TiTaN2 (P4/mmm); SevenNet-0 (machine-learned potential); unit cell volume: 41.02 Å³; number of formula units Z: 1
SnZn₅Ca₃Li₃ (Imm2); SG4; unit cell volume (Z = 2): 491.2 Å³